Calculated properties

According to r2SCAN with spin–orbit coupling, Cs3PbHg2F9 (P-3m1) has a spin-orbit-induced spin splitting in the valence band of 0.00 meV, a valence-band spin-splitting coefficient α of 0.00 eV Å, a conduction-band spin splitting of 0.00 meV and a linear spin-splitting coefficient of the conduction band of 0.00 eV Å.
According to r2SCAN+rVV10, Sn2O(SeO3) (C2/m) has a ΔEf of -1.12 eV atom⁻¹.
According to r²SCAN, SrSiTeO6 (P312) has an average phonon frequency of the Sr atoms of 133 cm^-1, an average phonon frequency of the Si atoms of 490 cm^-1, an average phonon frequency of the Te atoms of 267 cm^-1 and an average phonon frequency of the O atoms of 505 cm^-1.
According to r2SCAN+rVV10, a 2D form of NbS2 (P-6m2) (2 layers) has a density of states within about 0.2 eV of the Fermi energy of 0.887 states/eV per atom.
According to r²SCAN, YPt4In4 (P63/mmc) has a density of states at the Fermi level with spin-orbit coupling of 0.38 per eV per atom.
According to EAM (force field), FeCo3Pt (P2_1/m) has a Voigt–Reuss–Hill shear modulus of 47.54 GPa, a Hill-averaged Young's modulus of 130.9 GPa, a Poisson's ratio from the Hill-averaged bulk and shear moduli of 0.377, an aggregate compressional wave velocity VP of 4.458 km/s, a transverse elastic wave velocity in the polycrystal of 1.981 km/s and a Debye temperature derived from elastic moduli of 292.9 K.
According to r2SCAN with spin–orbit coupling, n-type conduction in barytocalcite BaCa(CO3)2 has a thermopower S with 1e+18 carriers/cm³ at 900 K of -752 μV/K, a thermopower S with 1e+19 carriers/cm³ at 900 K of -553 μV/K, a thermopower S with 1e+20 carriers/cm³ at 900 K of -356 μV/K and a thermopower S with 1e+21 carriers/cm³ at 900 K of -168 μV/K.
According to r2SCAN+rVV10, C9H10N2S2 (P-1) has an average Bader charge of C of 0.04 e, an average Bader charge of H of 0.10 e, an average Bader charge of N of -0.83 e and an average Bader charge of S of 0.11 e.